| crystal | space group | case | theory | remark | result |
|---|---|---|---|---|---|
| tetragonal La4NiAl3O12 | I4/mmm, no. 139 | - | r2SCAN+U | - | n(Al 3p) per atom summed over filled states 0.6; centre of gravity of the occupied Al 3p states with respect to the top of the valence band -4.58 eV; n(O 2p) per atom summed over filled states 5.0; centre of gravity of the occupied O 2p states with respect to the top of the valence band -2.80 eV |
| monoclinic Tl3Bi2InTe6 | C2/m, no. 12 | - | r2SCAN+rVV10 | - | n(Tl 6s) per atom summed over filled states 1.9; centre of gravity of the occupied Tl 6s states with respect to the top of the valence band -5.18 eV; n(Tl 6p) per atom summed over filled states 1.2; n(Bi 6s) per atom summed over filled states 2.0; centre of gravity of the occupied Bi 6s states with respect to the top of the valence band -10.97 eV; n(Bi 6p) per atom summed over filled states 2.6 |
| rhombohedral Mg2Co3Sb | R-3m, no. 166 | - | DFT (r2SCAN) | - | formation energy 0.0 eV per atom |
| trigonal Si4Ge3Sn | P3m1, no. 156 | - | vdW-DF2 | - | formation energy 0.1 eV per atom |
| Na3BiSe4 | I-42m | - | DFT (PBEsol) | - | volume per atom 33 Å³ per atom |
| junction between InxGa1−xP (x = 0.75) and Al0.4375Ga0.5625As0.8125P0.1875 on GaAs(001) | - | - | HSE06 + SOC | - | electron barrier from In0.75Ga0.25P into Al0.4375Ga0.5625As0.8125P0.1875 0.398 eV; hole barrier from In0.75Ga0.25P into Al0.4375Ga0.5625As0.8125P0.1875 -0.103 eV; calculated band gap Eg of In0.75Ga0.25P 1.615 eV; calculated band gap Eg of Al0.4375Ga0.5625As0.8125P0.1875 1.910 eV |
| hexagonal AgCuFe2O4 | P-6m2, no. 187 | - | r2SCAN+U | - | F_vib(50 K) 59 meV per atom; F_vib(100 K) 56 meV per atom; F_vib(200 K) 45 meV per atom; F_vib(298 K) 26 meV per atom; F_vib(600 K) -71 meV per atom; F_vib(1000 K) -256 meV per atom |
| trigonal NiS2O6F2 | P-3, no. 147 | - | r2SCAN+U+rVV10 | - | square root of the c-axis mean-square displacement (MSD) of F at 298 K 0.110 Å; rms displacement of F perpendicular to c at 298 K 0.152 Å |
| orthorhombic Mn3Co | Immm, no. 71 | - | DFT (r2SCAN) | - | ε2^inter(0.5 eV) 40; ε2^inter(0.75 eV) 27; ε2^inter(1 eV) 24; ε2^inter(1.25 eV) 26; ε2^inter(1.5 eV) 24; ε2^inter(2 eV) 24 |
| monoclinic MgGaAlS3Se | Cm, no. 8 | - | SCAN | - | calculated energy band gap 2.6 eV |
| tetragonal Pd7AuGe2 | I4/mmm, no. 139 | - | DFT (r2SCAN) | - | G-modulus 47.5 GPa; E 130 GPa; Poisson's ratio (μ) 0.37; ρ_calc 11.3 g/cm^3; B 162 GPa; universal anisotropy index A^U 0.30 |
| WB (001) [I4_1/amd] on a HgCdTe2 (001) [P-4m2] [zincblende (100)] substrate | - | - | r2SCAN+rVV10 with HSE06 band edges | this method failed a lab check: a barrier's change between two metals on one substrate | Schottky barrier to the conduction band -0.22 eV; Schottky barrier to the valence band 0.65 eV |
| Ag2HgGeTe2S2 | C2 | interstitial H, in the growth that favours it most | r2SCAN+rVV10 with HSE06 band edges | - | defect formation energy of the +1 charge state for EF at the valence band edge 0.57 eV; defect formation energy of the 0 charge state for EF at the valence band edge 1.43 eV; defect formation energy of the -1 charge state for EF at the valence band edge 2.32 eV |
| rhombohedral magnesium zirconium trioxide (MgZrO3) | R3c, no. 161 | - | DFT (r2SCAN) | - | mean onsite force constant of the magnesium atoms 162 N/m; mean onsite force constant of the zirconium atoms 374 N/m; mean onsite force constant of the oxygen atoms 200 N/m |
| BaNiN | P4/mmm | - | DFT (r2SCAN) | - | magnitude of e²qQ/h at the Ni site 11.7 MHz; maximum nickel nuclear quadrupole resonance (NQR) frequency 5.84 MHz; EFG Vzz (N) -3.26 ×10²¹ V/m²; electric field gradient asymmetry η at the nitrogen nucleus 0.00; magnitude of e²qQ/h at the N site 1.61 MHz; maximum nitrogen nuclear quadrupole resonance (NQR) frequency 1.21 MHz |
| rhombohedral BaAg2Au9 | R-3m, no. 166 | - | DFT (r2SCAN) | - | calculated energy band gap 0.0 eV |